Simulation summary

W (110) on ZrO2-terminated BaZrO₃ (001) (cubic perovskite type) | r2SCAN+rVV10 with HSE06 band edges | electron injection barrier 1.02 eV
amorphous Zr₀.₁Hf₀.₉O₂ on 4H-SiC | r2SCAN with hybrid band edges (remark: a learned potential made the glass; this method failed a lab check: barrier for electrons) | conduction band offset (Zr0.1Hf0.9O2 relative to 4H-SiC) 0.935 eV
monolayer antimonene on Fe(110) | r2SCAN+rVV10 with HSE06 band edges (remark: this method failed a lab check: a barrier's change between two contacts, against spectra) | electron injection barrier 0.799 eV | hole injection barrier 0.670 eV
CuTe/3C-SiC (110) metal-semiconductor junction | r2SCAN with HSE06 band edges (remark: this method failed its lab check) | electron injection barrier 0.33 eV | hole injection barrier 1.89 eV
AgZn on SiGe(001) | r2SCAN with HSE06 band edges (remark: this method failed its lab check) | electron injection barrier 0.76 eV | hole injection barrier 0.27 eV
NbC on InGaP2(001) | r2SCAN with HSE06 band edges (remark: this method failed a lab check: a barrier's change between two contacts on one III–V crystal; this method failed a lab check: a barrier's change between two nitrides or other such compounds on Si or Ge) | electron injection barrier 0.52 eV | hole injection barrier 1.21 eV
P63/m Nb3Te4(10-10) on R-3c LaAlO3(10-14) | r2SCAN+rVV10 with HSE06 band edges (remark: this method failed a lab check: a barrier's change between two metals on one substrate) | electron injection barrier 1.09 eV | hole injection barrier 4.16 eV
cubic Cu₃Au (111)/rhombohedral InSe (0001) | r2SCAN+rVV10 with HSE06 band edges (remark: this method failed a lab check: a barrier's change between two metals on one substrate) | electron injection barrier -0.10 eV | hole injection barrier 1.22 eV
tetragonal Hf₂Ge (211)/rock-salt MgO (100) | r2SCAN+rVV10 with HSE06 band edges (remark: this method failed a lab check: a barrier's change between two metals on one substrate) | electron injection barrier 2.49 eV | hole injection barrier 4.21 eV
CuZn(110) on BaO-ended BaTiO3(001) (cubic perovskite structure) | r2SCAN+rVV10 with HSE06 band edges | electron injection barrier 1.36 eV
NbGa₃/InAs (001) metal-semiconductor junction | r2SCAN with HSE06 band edges (remark: this method failed its lab check) | electron injection barrier -0.38 eV | hole injection barrier 0.63 eV
PtTe₂ monolayer in contact with As (01-12) | r2SCAN+rVV10 with HSE06 band edges (remark: this method failed a lab check: a barrier's change between two contacts, against spectra) | electron injection barrier 0.549 eV | hole injection barrier 0.102 eV
W5Si3 on O-terminated diamond(001) | r2SCAN with HSE06 band edges (remark: this method failed its lab check) | electron injection barrier 2.94 eV | hole injection barrier 2.35 eV
Ti5Ge3 on Si(001) | r2SCAN with HSE06 band edges | electron injection barrier 0.333 eV | hole injection barrier 0.786 eV
Im-3m Mo(111) on Fdd2 Sr3As4(010) | r2SCAN+rVV10 with HSE06 band edges (remark: this method failed a lab check: a barrier's change between two metals on one substrate) | electron injection barrier 0.60 eV | hole injection barrier 0.53 eV
cubic LaPd₃ (110)/hexagonal Ba₄Ta₂O₉ (10-10), coincidence cell 2 | r2SCAN+rVV10 with HSE06 band edges (remark: this method failed a lab check: a barrier's change between two metals on one substrate) | electron injection barrier 2.05 eV | hole injection barrier 3.55 eV
Pb(111) on YOF(0001) (rhombohedral oxyfluoride structure) | r2SCAN+rVV10 with HSE06 band edges | electron injection barrier 2.86 eV
amorphous Ti0.7Sn0.3O2 on 4H-SiC | r2SCAN with hybrid band edges (remark: a learned potential made the glass; this method failed a lab check: barrier for electrons) | conduction band offset (Ti₀.₇Sn₀.₃O₂ relative to 4H-SiC) -0.214 eV
Zr3Ga2 on SiGe(110) | r2SCAN with HSE06 band edges (remark: this method failed its lab check) | electron injection barrier 0.50 eV | hole injection barrier 0.53 eV
Pt (001) on ThO₂ (111) (fluorite type) | r2SCAN+rVV10 with HSE06 band edges | electron injection barrier 3.18 eV
cubic LuRh₂ (100)/orthorhombic Ta₃N₅ (110) | r2SCAN+rVV10 with HSE06 band edges (remark: this method failed a lab check: a barrier's change between two metals on one substrate) | electron injection barrier 0.21 eV | hole injection barrier 2.03 eV
Fm-3m La(110) on Fd-3m Ca2Nb2O7(110) | r2SCAN+rVV10 with HSE06 band edges (remark: this method failed a lab check: a barrier's change between two metals on one substrate) | electron injection barrier 0.10 eV | hole injection barrier 2.83 eV
ZrSi/ZnSe (110) metal-semiconductor junction | r2SCAN with HSE06 band edges (remark: this method failed a lab check: a barrier's change between two contacts on one III–V crystal; this method failed a lab check: a barrier's change between two nitrides or other such compounds on Si or Ge) | electron injection barrier 0.54 eV | hole injection barrier 1.75 eV
Bi in place of Si at the interface of NiSi(100) on Si(111), 1.3×10¹⁴ per cm² | DFT-r2SCAN (remark: an idealized interface; this method failed its lab check) | Schottky barrier height for electrons, φ_Bn 0.29 eV | p-type Schottky barrier height 0.48 eV